gamma-Nb₄N₃ in I4/mmm, tetragonal was studied in PBEsol+DMFT, where its Sommerfeld parameter γ equals 8.190 mJ/(mol K²).